formula; symmetry; case; functional; remark; result; measured
BaB₂S₄; Cc, no. 9; (010) surface plane, S termination above Ba, from the bulk band edges; HSE06; -; surface electron affinity 2.50 eV; -
WO3; Pbcm; (100) surface, ending in half a plane of O over W, from the bulk band edges; r2SCAN; -; surface electron affinity 6.28 eV; WO3 (P21/c): surface electron affinity 6.4 eV
YHSe2; P21/m; sheet, 2 layers; N12-SX; -; surface electron affinity 3.72 eV; -
low-temperature 4H-SrMnO₃; -; (110) surface plane, Sr termination above O, from the bulk band edges; r2SCAN+U; -; surface electron affinity 2.61 eV; -
Ga₇AlP₈; F-43m, no. 216; (110) surface plane, Ga₄P₄ termination above Ga₃AlP₄, from the bulk band edges; HSE06; -; surface electron affinity 3.56 eV; -
NiS6F2; C2/m; (111) surface, ending in F (out of SF) over Ni, F (out of SF) and S, from the bulk band edges; HSE06; -; surface electron affinity 4.03 eV; -
Ba₃Mn₂PtO₉; R-3m, no. 166; (10-11) surface plane, Ba termination above O, from the bulk band edges; HSE06; -; surface electron affinity 2.57 eV; -
La₄Cu₃MoO₁₂; P2₁/m, no. 11; (100) surface plane, O termination above Cu, MoO₄ and 2 O, from the bulk band edges; HSE06; -; surface electron affinity 4.36 eV; -
NaSbS₂; -; (001) slab, about 11 Å thick, with Tl for the outermost Na; PBEsol; -; electron affinity 3.89 eV; -
C₃H₃F₃NNaO₃S; Pnma, no. 62; (100) surface plane, HF termination above 2 F, from the bulk band edges; r2SCAN+rVV10; -; surface electron affinity 0.29 eV; -
KZnPO₄; Pna2₁, no. 33; (100) surface plane, a half layer of K termination above O, Zn, PO, 2 O, 2 O, PO, Zn, O, 2 K and O, from the bulk band edges; HSE06; -; surface electron affinity 0.75 eV; -
Al2CS; I-42d; (001) surface, ending in half a plane of Al over CS, from the bulk band edges; HSE06; -; surface electron affinity 3.29 eV; -
CaCTeO₅; Pbca, no. 61; (010) surface plane, O termination above Ca, from the bulk band edges; r2SCAN; -; surface electron affinity 2.32 eV; -
BaAu₂VSe₄; I222, no. 23; (001) surface plane, 8.3 Å film; r2SCAN; -; surface electron affinity 5.11 eV; -
K₂CdSb(SH)S₃; P-1, no. 2; (001) surface plane, H termination above S, K and Cd, from the bulk band edges; HSE06; -; surface electron affinity 2.31 eV; -
double perovskite Sr₂TmSbO₆; -; (10-1) surface plane, O termination above O and O, from the bulk band edges; r2SCAN; 4f levels left out; surface electron affinity 1.78 eV; -
Rb₃NaTiO₄; P2₁/c, no. 14; (100) surface plane, Rb termination above O, from the bulk band edges; HSE06; -; surface electron affinity -0.77 eV; -
LaCO; C2/m; (11-1) surface, ending in O over C, from the bulk band edges; HSE06; -; surface electron affinity 1.89 eV; -
Li₃As; P6₃/mmc, no. 194; (10-11) surface plane, Li termination above 2 Li, from the bulk band edges; r2SCAN; -; surface electron affinity 1.99 eV; -
orthorhombic perovskite YbCrO₃; -; (010) surface plane, YbO termination above O, from the bulk band edges; r2SCAN; -; surface electron affinity 2.74 eV; -
LaMg2NbN4; Pmn21; (010) surface, ending in Mg2N2 over N, from the bulk band edges; HSE06; -; surface electron affinity 1.83 eV; -
Bi3InMo2O12; C2/c; (100) surface, ending in O over O and Mo, from the bulk band edges; r2SCAN; -; surface electron affinity 3.96 eV; -
CaTiSiO5; C2/c; (100) surface, ending in O over O and CaTiSiO, from the bulk band edges; r2SCAN; -; surface electron affinity 3.91 eV; -
SrCaYBiO6; P-1; (010) surface, ending in O over O and Ca, from the bulk band edges; HSE06; -; surface electron affinity 3.48 eV; -